First-principles data

When wurtzite cadmium monoxide is calculated with r2SCAN, the E_f is -1.2 eV/atom. Experimentally, CdO (monteponite, Fm-3m) has a formation enthalpy of -258.2 kJ/mol.